First-principles data

* S2 Se3 Te3 Ti4 [Pm]: rVV10 conventional cell volume 290.6 Å³, number of formula units Z 1, volume per atom 24.22 Å³
* ordered In0.25Ga0.25Al0.5N [P-42m]: MACE-MPA-0 (machine-learned potential) conventional cell volume 96.57 Å³, number of atoms in the cell 8
* Mg6 Mo2 O9 [P-31m]: r²SCAN+U conventional cell volume 172.9 Å³, number of formula units Z 1, volume per atom 10.17 Å³
* Al2 B5 Ga1 N8 [Pm]: PET-OMAD-S (machine-learned potential) conventional cell volume 122.9 Å³, number of formula units Z 1